DFT results

Compound & Symmetry & Functional & Result \\
\hline
C$_{24}$H$_{34}$N$_2$O$_{12}$ & P$\bar{1}$ & r²SCAN with spin–orbit coupling & valence spin splitting 0.00 meV; valence spin splitting coefficient α 0.00 eV Å; conduction spin splitting 0.00 meV; conduction spin splitting coefficient α 0.00 eV Å \\
Pd-In-Sn compound Pd$_6$InSn & P4/mmm & r2SCAN & electrons per atom (filled shells, Pd 4d) 9.4; band centre from the Fermi level (filled shells, Pd 4d) -2.54 eV; electrons per atom (filled shells, In 5s) 1.1; band centre from the Fermi level (filled shells, In 5s) -5.86 eV; electrons per atom (filled shells, In 5p) 1.9; band centre from the Fermi level (filled shells, In 5p) -3.59 eV \\